LaVO$_3$ (lanthanum vanadium oxide) (space group No. 167)
functional: r²SCAN
unit cell volume (hexagonal axes): 360.1 Å³
number of atoms in the cell: 30

UAlB4 (space group Cmmm)
functional: r²SCAN
unit-cell volume: 244.6 Å³
number of formula units Z: 4
volume per atom: 10.19 Å³

AgFeSi$_2$O$_6$ (space group No. 15)
functional: r2SCAN+U
volume of the unit cell (40 atoms): 444.8 Å³
volume per atom: 11.12 Å³

Hf$_2$Ti$_3$N$_5$ (hafnium titanium nitride) (space group No. 166)
functional: PET-OMAD-S (machine-learned potential)
volume of the unit cell (hexagonal axes): 305.2 Å³
number of formula units Z: 3
volume per atom: 10.17 Å³